First-principles data

Ge2Hf2NbTa [No. 71] by r2SCAN → electron occupation of the 5d subshell per hafnium atom 3.1, mean energy of the filled hafnium 5d states measured from the Fermi level -2.10 eV, electron occupation of the 5d subshell per tantalum atom 4.0, mean energy of the filled tantalum 5d states measured from the Fermi level -2.21 eV, electron occupation of the 4d subshell per niobium atom 4.4, mean energy of the filled niobium 4d states measured from the Fermi level -2.18 eV
BaDyFe2O5 [No. 51] by r2SCAN+U → electron occupation of the 2p subshell per oxygen atom 5.1, occupied O 2p band centre relative to the VBM -3.70 eV